First-principles data

K3P2PuS8 (P21/c); r2SCAN+rVV10; sizes of spin moments (with spin-orbit coupling, Pu) 4.61 μB
Dy2NpS6Tl2 (C2/m); r2SCAN+rVV10; net moment without 4f moments 0.00 μB per formula unit
PSbSnSr2 (P21/m); r2SCAN + SOC (remark: The undoped crystal's own electrons and holes change the coefficient by 10 μV/K or more up to 10¹⁸ per cm³ at 600 K and up to 10¹⁹ at 900 K, and the second set's often at heavier doping and lower temperature too. Those values, of which some even have their sign reversed, hang on the gap, and on giving electrons and holes the same relaxation time. r2SCAN usually makes a gap too narrow. HSE06 gives these bands a gap of 0.83 eV); undoped carriers of each sign (600 K) 1.2e+17 per cm³; undoped carriers of each sign (900 K) 1.7e+18 per cm³
C22H30MgN4O12 (P-1); HSE; computed least direct gap 4.59 eV; computed band gap with spin-orbit coupling 4.57 eV
Fe14O15 (P-1); r2SCAN+U; elastic constant (C11) 265 GPa; elastic constant (C12) 123 GPa; elastic constant (C13) 116 GPa; elastic constant (C22) 276 GPa; elastic constant (C23) 119 GPa; elastic constant (C33) 279 GPa
CdF4RbTl (I4mm); r²SCAN; electron density of states mass 0.61 m_e; effective density of conduction states at 300 K 1.2e+19 per cm³; distance to the next conduction band 2.62 eV; hole mass 2.3 m_e; hole density of states mass 7.2 m_e; effective density of valence states at 300 K 4.9e+20 per cm³
La2O5Sn (C2/c); r2SCAN+rVV10; net moment 0.00 μB per atom
barium hexafluorozirconate (Cmme); r²SCAN; electron mass (along a) 6.9 m_e; electron mass (along b) 7.8 m_e; electron mass (along c) 33 m_e
GaOPS3 (P1); r²SCAN; mean Bader basin volume (Ga) 11.9 Å³; mean Bader basin volume (P) 8.1 Å³; mean Bader basin volume (O) 17.5 Å³; mean Bader basin volume (S) 29.2 Å³
Cd3Se4Zn (Amm2), +2.4% shear strain between [010] and [100]; GGA-PBEsol; lowest optical phonon at the zone centre (negative if imaginary) 32.68 cm⁻¹
Ag2Ca2F7 (C2/m); r²SCAN; energy of formation -2.75 eV per atom
Cu2MnTe3 (P21/m); r2SCAN+rVV10; magnetisation 0.29 T; spin polarisation at Fermi level 52 %